DFT results

DFT (r2SCAN) gives tetragonal AuPt2Zr (space group #139) a bare plasma frequency ω_pl of 4.69 eV, a √⟨v_F²⟩ of 6.96 ×10⁵ m/s, a product of electrical resistivity ρ and carrier mean free path λ of 16.1 ×10⁻¹⁶ Ω m², a minimum plasma frequency of 4.29 eV, a maximum plasma energy ħω_p of 5.41 eV and a ρλ product along the best axis of 12.0 ×10⁻¹⁶ Ω m².
r2SCAN+U gives tetragonal CrCuSbO6 (space group #102) an elastic stiffness C11 of 270 GPa, an elastic stiffness C12 of 189 GPa, an elastic stiffness C13 of 154 GPa, an elastic stiffness C33 of 429 GPa, an elastic stiffness C44 of 73.4 GPa and an elastic stiffness C66 of 204 GPa.
r2SCAN+rVV10 with HSE06 band edges gives Ba vacancy in BaCuScTe2Se (space group Cmcm) (in the growth that favours it most) a formation energy (E_F = E_g/2) of 0.47 eV.
hybrid DFT (HSE06) predicts that the zinc vacancy (V_{Zn}) in rhombohedral ZnK4As2 (space group #166) has a trap level E_t − E_v (2+/1+) of 0.04 eV, a trap depth E_c − E_t (2+/1+) of 1.39 eV, a trap level E_t − E_v (1+/0) of 0.88 eV and a trap depth E_c − E_t (1+/0) of 0.55 eV.